According to HSE06+D3, Al2 Ga6 S3 Se5 [P3m1] (+1.5% isotropic strain within the (0001) plane) has a length of lattice vector a of 3.742 angstrom, a c-axis lattice parameter of 32.35 angstrom, a D_calc of 4.077 g cm⁻³, an average nearest-neighbor distance ⟨dNN⟩ of 2.420 angstrom, a shortest center-to-vertex distance in the Ga coordination polyhedron of 2.383 angstrom and a longest Ga–neighbour distance in the first coordination sphere of 2.504 angstrom. At the r²SCAN+U level, strontium neptunium vanadium oxide (Sr2NpVO6) [P21/c] shows an average volume per atom of 13.6 Å^3/atom.